When Pb2Pd [I4/mmm] is calculated with optB88-vdW, the unit-cell volume (Z = 2) is 153.3 Å³ and the volume per atom is 25.55 Å³. We ran HSE06 on Pt$_{10}$SiGe [No. 2] and found that its unit-cell volume is 181.2 Å³ and its number of atoms in the cell is 12. We ran r2SCAN on orthorhombic InCo2Dy [#51] and found that its unit-cell volume (Z = 2) is 143.9 Å³. When CaPbY$_{4}$O$_{8}$ [No. 216] is calculated with HSE06, the unit-cell volume is 910.1 Å³ and the number of formula units Z is 4. We ran r2SCAN on Sc$_{2}$Ta$_{2}$C$_{3}$ [No. 12] and found that its unit-cell volume is 189.4 Å³, its number of atoms in the cell is 14 and its volume per atom is 13.53 Å³. We ran PBEsol on In$_{2}$AlP$_{2}$As [No. 8] and found that its unit-cell volume is 596.8 Å³, its number of formula units Z is 4 and its volume per atom is 24.87 Å³. We ran r2SCAN+U on RbSnMoF6 [Imma] and found that its unit-cell volume (36 atoms) is 652.3 Å³ and its volume per atom is 18.12 Å³. When MgHg2ZnSe4 [P-42m] is calculated with PET-OMat-S (machine-learned potential), the unit-cell volume is 223.1 Å³, the number of atoms in the cell is 8 and the volume per atom is 27.89 Å³. When Ca6Pt3Ge [P63mc] is calculated with PBE, the unit-cell volume (20 atoms) is 502.6 Å³. We ran r2SCAN on LiMgIrCl$_{6}$ [No. 163] and found that its unit-cell volume (18 atoms) is 380.5 Å³. When CsIrS2 [P63/mmc] is calculated with rSCAN, the unit-cell volume is 178.6 Å³ and the number of atoms in the cell is 8. When Mo2Pt3 [P-3m1] is calculated with MACE-MPA-0 (machine-learned potential), the unit-cell volume (Z = 2) is 158.6 Å³. When CrIr [No. 123] is calculated with PET-OMat-S (machine-learned potential), the unit-cell volume (Z = 1) is 26.29 Å³. We ran r2SCAN on Ag$_{2}$Cu$_{3}$Al$_{2}$ [No. 12] and found that its unit-cell volume (Z = 2) is 195.3 Å³. We ran r2SCAN on ZnInGaTe$_{4}$ [No. 5] and found that its unit-cell volume is 453.7 Å³ and its number of atoms in the cell is 14. We ran PBEsol on InGaCdO$_{4}$ [No. 160] and found that its unit-cell volume (hexagonal axes) is 268.7 Å³ and its number of formula units Z is 3. When Ba2MgAl2As4 [C2/m] is calculated with r2SCAN, the unit-cell volume is 463.6 Å³ and the number of formula units Z is 2. We ran LDA on Ca2AgAl7 [P4mm] and found that its unit-cell volume (10 atoms) is 195.9 Å³ and its volume per atom is 19.59 Å³. When CaAu$_{2}$In [No. 225] is calculated with PET-OMAD-S (machine-learned potential), the unit-cell volume is 327.8 Å³ and the number of atoms in the cell is 16. We ran r2SCAN on Mg$_{2}$RuAl [No. 63] and found that its unit-cell volume (Z = 4) is 279.5 Å³ and its volume per atom is 17.47 Å³. When YZr$_{3}$N$_{4}$ [No. 221] is calculated with OFR2, the unit-cell volume (Z = 1) is 99.46 Å³. We ran r2SCAN on LaBiCu$_{2}$S$_{4}$ [No. 4] and found that its unit-cell volume (16 atoms) is 333.3 Å³. We ran PET-OMat-S (machine-learned potential) on La5LuO9 [P3m1] and found that its unit-cell volume (15 atoms) is 239.3 Å³ and its volume per atom is 15.95 Å³. We ran HSE06 on SrCd$_{2}$N$_{2}$ [No. 164] and found that its unit-cell volume is 82.86 Å³ and its number of atoms in the cell is 5.